DFT results

Calculations on Cd₂MgO₆W in #146 with DFT-HSE06 yield a softest optical mode frequency at q = 0 (negative if unstable) of 51.95 1/cm.

With DFT-PBEsol, we obtain for Ag₂CuMg in #139 (-1.2% biaxial strain in the (110) plane) a softest optical mode frequency at q = 0 (negative if unstable) of 96.38 1/cm.